First-principles data

crystal & space group & functional & EPC constant λ calculated with r2SCAN \\
\hline
LaSi2 & P6/mmm & linear response in r²SCAN & 1.09 \\
SrPtAl3 & I4mm & linear response in r²SCAN & 0.37 \\